Simulation summary

TaMnRu₂ (P4/mmm) was studied in r2SCAN, where its Ta 5d projected DOS at the Fermi level (states/eV per Ta atom) equals 0.16, its Mn 3d projected DOS at the Fermi level (states/eV per Mn atom) equals 0.31 and its Ru 4d projected DOS at the Fermi level (states/eV per Ru atom) equals 0.47.